Computed values

| Compound | Symmetry | Method | Result |
|---|---|---|---|
| Ga2N | P6_3mc, #186 | PET-OMAD-S (machine-learned potential) | volume of the conventional unit cell 74.89 Å³; number of atoms in the cell 6 |
| fluorite HfH2 | Fm-3m, #225 | PET-OMat-S (machine-learned potential) | unit cell volume 105.1 Å³; number of atoms in the cell 12; volume per atom 8.760 Å³ |
| ordered W0.5Mo0.5Pt | Cmmm, #65 | PBEsol | conventional cell volume 119.9 Å³; number of atoms in the cell 8; volume per atom 14.99 Å³ |
| SrZnAl2Si | I4mm, #107 | r²SCAN | cell volume V 200.0 Å³; number of atoms in the cell 10 |
| Hf3TiNi2 | Fd-3m | r²SCAN | unit-cell volume 1629 Å³; number of formula units Z 16 |
| Li2ZrBr6 | P-31m, #162 | r²SCAN+rVV10 | volume of the conventional unit cell (Z = 1) 239.3 Å³ |
| Mn2CdSi | P4/mmm, #123 | PBEsol | unit cell volume (4 atoms) 53.47 Å³ |
| CaLu2ZrTe6 | C2/m, #12 | r²SCAN+rVV10 | conventional cell volume 1297 Å³; number of formula units Z 4; volume per atom 32.43 Å³ |
| Sc6PtS2 | P-62m, #189 | r²SCAN+SOC | conventional cell volume 171.0 Å³; number of atoms in the cell 9 |
| CuHgZnGaTe4 | I-4 | r²SCAN | unit-cell volume (Z = 2) 471.7 Å³ |
| KAg3ZrSe2S2 | Cmm2, #35 | HSE06 | cell volume V 520.4 Å³; number of formula units Z 2 |
| Sr2MnN2O8 | C2/m, #12 | HSE06 | unit cell volume (26 atoms) 349.1 Å³ |